Computed values

Formula & Symmetry & Theory & States at the Fermi level [per eV per atom] \\
\hline
Al$_2$NV$_3$ & P4$_1$32, No. 213 & r2SCAN & 0.39 \\